First-principles data

compound & symmetry & theory & remark & result \\
\hline
monoclinic La5YBi2Te4 (lanthanum yttrium bismuth telluride) & C2, no. 5 & DFT (r2SCAN) & - & conventional cell volume 823.1 Å³; number of formula units Z 2 \\
orthorhombic Rb2LiVO4 (rubidium lithium vanadium oxide) & Cmc2_1, no. 36 & PBE+U & - & conventional cell volume (32 atoms) 571.5 Å³ \\
Li8Ti3TaN8 & P-3m1 & DFT (r2SCAN) & - & conventional cell volume 177.8 Å³; number of atoms in the cell 20 \\
Pb5SSe2Te2 & R3m & DFT-PBEsol & - & conventional cell volume (hexagonal axes, 30 atoms) 891.6 Å³ \\
orthorhombic Cs2Se3S2 & P2_12_12_1, no. 19 & r2SCAN+rVV10 & - & conventional cell volume (Z = 4) 921.5 Å³ \\
tetragonal PbSnZnSe3 (lead tin zinc selenide) & I4mm, no. 107 & DFT-PBEsol & - & conventional cell volume 299.8 Å³; number of formula units Z 2; volume per atom 24.98 Å³ \\
BaCu2O2 & I41/amd & hybrid DFT (HSE06) & - & conventional cell volume 333.3 Å³; number of atoms in the cell 20 \\
monoclinic Co-Ni-Ru compound Co4Ni3Ru & P2/m, no. 10 & MACE-MPA-0 (machine-learned potential) & - & conventional cell volume 91.58 Å³; number of formula units Z 1; volume per atom 11.45 Å³ \\
SnPtS2Se2 & P3m1 & DFT (LDA) & doubtful: it relaxed to a cell whose proportions differ from the given one's by over 8% & conventional cell volume 123.3 Å³; number of atoms in the cell 6 \\
monoclinic Mg-Zn-In compound Mg2ZnIn3 & Cm, no. 8 & DFT (r2SCAN) & - & conventional cell volume (12 atoms) 267.8 Å³ \\
trigonal CaScPd2As2 (calcium scandium palladium arsenide) & P-3m1, no. 164 & DFT (r2SCAN) & - & conventional cell volume (6 atoms) 115.1 Å³ \\
tetragonal thorium diantimonide & P4/nmm, no. 129 & r2SCAN+rVV10 & - & conventional cell volume (Z = 2) 176.7 Å³; volume per atom 29.45 Å³ \\
tetragonal Ru-Ni-Ag-Al compound RuNi2AgAl4 & P4/mmm, no. 123 & SevenNet-0 (machine-learned potential) & - & conventional cell volume (8 atoms) 107.3 Å³ \\
monoclinic Y-Mn-Ni-Ga compound Y6Mn3Ni7Ga2 & C2/m, no. 12 & DFT (r2SCAN) & - & conventional cell volume (36 atoms) 602.3 Å³ \\
Ba2Ta4Se5S3 & Cm & r2SCAN+rVV10 & - & conventional cell volume (28 atoms) 660.0 Å³ \\
tetragonal AgCuMgSiSe4 & I-4, no. 82 & DFT (LDA) & - & conventional cell volume 362.0 Å³; number of formula units Z 2 \\
orthorhombic LuMgHf2N4 (lutetium magnesium hafnium nitride) & Imma, no. 74 & DFT-PBEsol & - & conventional cell volume (Z = 4) 371.5 Å³; volume per atom 11.61 Å³ \\
tetragonal HgPdF4 (mercury palladium fluoride) & I4/mcm, no. 140 & r2SCAN+rVV10 & - & conventional cell volume 325.9 Å³; number of atoms in the cell 24 \\
monoclinic Mn2Rh2SbAs3 & Pm, no. 6 & DFT-PBE & - & conventional cell volume 127.2 Å³; number of formula units Z 1 \\
cubic Ru-Zn compound RuZn6 & Fm-3m, no. 225 & DFT (r2SCAN) & - & conventional cell volume 417.5 Å³; number of atoms in the cell 28 \\
rhombohedral InAlO3 (indium aluminum oxide) & R3c, no. 161 & DFT-PBEsol & - & conventional cell volume (hexagonal axes) 305.3 Å³; number of formula units Z 6; volume per atom 10.18 Å³ \\
tetragonal Ti-Nb-Ru compound Ti2Nb3Ru5 & P4/mmm, no. 123 & DFT (r2SCAN) & - & conventional cell volume (Z = 1) 152.0 Å³ \\
monoclinic ordered Hf0.5Ti0.5Si & P2_1/m, no. 11 & DFT-PBE & - & conventional cell volume 129.4 Å³; number of atoms in the cell 8; volume per atom 16.18 Å³ \\
tetragonal Cd2SnGeP4 & I-4, no. 82 & optB88-vdW & - & conventional cell volume 401.0 Å³; number of formula units Z 2 \\
tetragonal CrReO6 (chromium rhenium oxide) & P4/mmm, no. 123 & DFT-PBEsol & - & conventional cell volume (Z = 1) 100.2 Å³ \\
MgAuP & P63/mmc & DFT (r2SCAN) & - & conventional cell volume (Z = 2) 109.1 Å³ \\
tetragonal SrCaTi2O6 (strontium calcium titanium oxide) & I-42m, no. 121 & DFT (LDA) & - & conventional cell volume 222.6 Å³; number of formula units Z 2; volume per atom 11.13 Å³ \\
SrCd4 & Imma & DFT (r2SCAN) & - & conventional cell volume (20 atoms) 528.2 Å³; volume per atom 26.41 Å³ \\
tetragonal CsGaF4 (cesium gallium fluoride) & I-4m2, no. 119 & DFT-PBEsol & - & conventional cell volume (12 atoms) 236.0 Å³ \\
Fr2SeO3 & P-3m1 & r2SCAN+rVV10 & - & conventional cell volume (12 atoms) 308.4 Å³ \\
tetragonal Ni-Zn compound NiZn8 & I4/mmm, no. 139 & PET-OMat-S (machine-learned potential) & - & conventional cell volume 253.6 Å³; number of atoms in the cell 18 \\
Pb6Al2Ge6O21 & P321 & r2SCAN+rVV10 & - & conventional cell volume (Z = 1) 493.5 Å³; volume per atom 14.10 Å³ \\